Computed values

compound & symmetry & case & method & result & measured \\
\hline
Ba2GaSbO6 & Fm-3m & - & hybrid DFT (HSE06) & calculated band-gap energy 2.1 eV & - \\
CeThO$_{4}$ & P4/nmm & - & DFT (r2SCAN) & ρ$_{calc}$ 8.60 g/cc; energy relative to competing phases 8 meV atom⁻¹; energy of cohesion 7.49 eV per atom & - \\
GaAl$_{2}$As$_{3}$(010) surface & Imm2 & d$_{slab}$ = 18.3 Å & HSE06@PBE & calculated band-gap energy 1.6 eV & - \\
Cs3IO4 & Imm2 & - & hybrid DFT (HSE06) & calculated E$_{g}$^dir 3.48 eV & - \\
3R-tantalum carbosulfide & R$\bar{3}$m & - & r2SCAN+rVV10 & E$_{f}$ -1.0 eV per atom & - \\
As dopant in Al$_{9}$Ga$_{27}$N$_{36}$ & - & - & HSE06 with charge correction, and PBE+U band edges corrected to HSE06 & trap energy E$_{T}$ − E$_{V}$ 0.7247 eV; energy of the luminescence band 2.73 eV & - \\
Mn$_{4}$NI$_{5}$ & I$\bar{4}$ & - & r2SCAN+U+rVV10 & ρ$_{calc}$ 4.48 g/cc; energy relative to competing phases 133 meV atom⁻¹ & - \\
hexagonal Ba₂CrRuO₆ & No. 186 & transition: Curie & PBE force theorem, Monte Carlo & Curie temperature from the magnetic force theorem 670 K & - \\
palladium chloride (PdCl$_{2}$) & C2/m & - & r2SCAN+rVV10 & ρ$_{calc}$ 4.29 g/cc; energy relative to competing phases 41 meV atom⁻¹; energy of cohesion 3.03 eV per atom & PdCl2 (phase not stated): cohesive energy = 2.83 eV per atom (heats of formation); PdCl2 (rhombic, Pnnm): density = 4 g/cm³ \\
LiSrN & P4$_{2}$/mmc & - & DFT (r2SCAN) & E$_{f}$ -0.6 eV per atom & - \\
Hg$_{3}$S$_{2}$ & C2/c & - & HSE06+D3 & net magnetization 0.0 μ_B/atom & - \\
mercurous fluoride (HgF) & I4/mmm & - & hybrid DFT (HSE06) & calculated band-gap energy 2.3 eV & - \\